DFT results

Compound	Symmetry	Method	Remark	⟨v$_F$⟩ [10⁵ m/s]
ErAg2In	Fm-3m	DFT-r2SCAN	doubtful	1.890